Simulation summary

According to DFT (PBEsol), Ba2Pd [Pnma] has a K<sub>0</sub> of 22 GPa.